## Ba3Ir(CN)3 in P63/m, at 300 K
r2SCAN meta-GGA results
v_median of heat-carrying phonons: 1.7 km s⁻¹

## Na2BaSi2O6 in #4, at T = 300 K
r2SCAN meta-GGA results
median vg of heat-carrying phonons along the direction of lowest κ: 1.4 km s⁻¹
median relaxation time of heat-carrying phonons along the lowest-κ direction: 3.0 ps

## Cu2MgO4 in I41/amd, at 600 K
r2SCAN meta-GGA results
κ-weighted median phonon group velocity for transport along the most conductive direction: 3.6 km s⁻¹
κ-weighted median phonon lifetime for transport along the most conductive direction: 4.4 ps

## BaGe(BO3)2 in R-3, at 600 K
r2SCAN meta-GGA results
κ-weighted median phonon group velocity for transport along the most conductive direction: 2.5 km s⁻¹
κ-weighted median phonon lifetime for transport along the most conductive direction: 3.9 ps

## Cs2Pd3S4 in #69, at T = 300 K
r2SCAN+rVV10 results
median vg of heat-carrying phonons along the direction of lowest κ: 0.93 km s⁻¹
median relaxation time of heat-carrying phonons along the lowest-κ direction: 19 ps

## Fe2(HPO3)3 in P63/m, at 300 K
r2SCAN+U results
v_median of heat-carrying phonons: 2.7 km s⁻¹

## SrB5O7F3 in #36, at T = 600 K
r2SCAN meta-GGA results
v_median of heat-carrying phonons: 2.1 km s⁻¹

## K3Ta3O6(BO3)2 in #189, at T = 300 K
r2SCAN meta-GGA results
κ-weighted median phonon group velocity for transport along the most conductive direction: 3.3 km s⁻¹
κ-weighted median phonon lifetime for transport along the most conductive direction: 0.97 ps